Computed values

crystal & space group & functional & energy separation between the two highest valence bands [eV] \\
\hline
monoclinic Pb3Zr2TiO9 & Cm & r2SCAN & 0.21 \\
monoclinic CoAs2 & P2_1/c & r2SCAN & 0.43 \\
triclinic C16H16N2OS & P-1 & r2SCAN+rVV10 & 0.02 \\
CsIOF4 & Pnma & r2SCAN & 0.00 \\
triclinic C16H24CaN6O10S4 & P-1 & r2SCAN+rVV10 & 0.01 \\
NaSb & P21/c & r2SCAN+rVV10 & 0.00 \\
orthorhombic Tl3PS4 & Pnma & r2SCAN+rVV10 & 0.00 \\
La2AgCuO2Se2 & P-4m2 & r2SCAN & 0.00 \\
monoclinic CsNaCdCl4 & P2_1/m & r2SCAN+rVV10 & 0.00 \\
Ba3SiSe5 & Pnma & r2SCAN+rVV10 & 0.00 \\
Ca4LaO(BO3)3 & Cm & r2SCAN & 0.24 \\
trigonal Sr3O(OH)4 & P-3m1 & r2SCAN+rVV10 & 0.00 \\
rhombohedral GaPO4 & R-3 & r2SCAN & 0.00 \\
rhombohedral K2Sn(OH)6 & R-3 & r2SCAN & 0.00 \\
C12H13ClO & Cc & r2SCAN+rVV10 & 0.00 \\
trigonal NaAgZrCl6 & P-31c & r2SCAN+rVV10 & 0.00 \\